Simulation summary

Calculations on ilmenite-type sodium manganese trichloride with r²SCAN+U yield a thermal-conductivity-weighted median phonon mean free path Λ50 at 300 K (Boltzmann transport, r2SCAN with Hubbard U) of 11.5 nm and a Γ_4ph/Γ_total of heat-carrying phonons at 300 K (r2SCAN+U, BTE) of 11.0 %.